DFT results

Compound & Space group & Theory & Remark & Result \\
\hline
C$_8$H$_9$N$_3$ & P2$_1$/c, no. 14 & r²SCAN+rVV10 & - & energy above hull 157 meV/atom; cohesive energy 4.92 eV/atom; density 1.39 g/cm³ \\
RbVPS$_5$ & C2/m, no. 12 & r²SCAN+rVV10 & - & energy above hull 0.0 meV/atom; cohesive energy 4.01 eV/atom; density 2.76 g/cm³ \\
SiOCl$_2$ & P-1, no. 2 & r²SCAN+rVV10 & - & energy above hull 38 meV/atom; cohesive energy 4.62 eV/atom; density 2.08 g/cm³ \\
Cs3SnGe2Cl9 & P-3m1 & r²SCAN+rVV10 & - & energy above hull 43 meV/atom; cohesive energy 3.34 eV/atom; density 3.60 g/cm³; formation energy with spin-orbit coupling -1.617 eV/atom \\
Fr$_2$AmO$_4$ & I4/mmm, no. 139 & r²SCAN & - & energy above hull 0.0 meV/atom; density 8.32 g/cm³; formation energy with spin-orbit coupling -2.172 eV/atom \\
Cu4Mg2V6O21 & P1 & r²SCAN+U & - & energy above hull 5 meV/atom; density 3.56 g/cm³ \\
CsTlCuCl$_6$ & C2, no. 5 & r²SCAN+rVV10 & - & energy above hull 51 meV/atom; cohesive energy 2.89 eV/atom; density 3.59 g/cm³; formation energy with spin-orbit coupling -1.201 eV/atom \\
CuSbTe2 & Pna21 & r²SCAN+rVV10 & - & energy above hull 101 meV/atom; cohesive energy 2.99 eV/atom; density 6.15 g/cm³; formation energy with spin-orbit coupling 0.003 eV/atom \\
RbAg$_3$Te$_2$ & C2/m, no. 12 & r²SCAN+rVV10 & - & energy above hull 0.0 meV/atom; cohesive energy 3.01 eV/atom; density 6.55 g/cm³; formation energy with spin-orbit coupling -0.446 eV/atom \\
Pb2MnPuO6 & C2/m & r²SCAN+U & - & energy above hull 95 meV/atom; density 9.41 g/cm³; formation energy with spin-orbit coupling -2.090 eV/atom \\
Li$_3$Fe$_3$O$_8$ & C2/m, no. 12 & r²SCAN+U & - & energy above hull 101 meV/atom; density 3.84 g/cm³ \\
Ho$_3$ScO$_6$ & R-3, no. 148 & r²SCAN & 4f levels left out & energy above hull 0.0 meV/atom; density 7.63 g/cm³ \\
Rb$_2$PtH$_2$ & I4/mmm, no. 139 & r²SCAN+rVV10 & - & energy above hull 10 meV/atom; cohesive energy 2.84 eV/atom; density 4.74 g/cm³; formation energy with spin-orbit coupling -0.321 eV/atom \\
Cs$_4$Cl$_3$F & Cmmm, no. 65 & r²SCAN+rVV10 & - & energy above hull 66 meV/atom; cohesive energy 3.41 eV/atom; density 3.64 g/cm³ \\
YCuW₂O₈ & P-1 & r²SCAN & - & energy above hull 21 meV/atom; cohesive energy 6.35 eV/atom; density 6.97 g/cm³; formation energy with spin-orbit coupling -2.448 eV/atom \\
Sr$_3$TeSe$_2$ & P-3m1, no. 164 & r²SCAN+rVV10 & - & energy above hull 15 meV/atom; cohesive energy 4.55 eV/atom; density 4.67 g/cm³; formation energy with spin-orbit coupling -2.254 eV/atom \\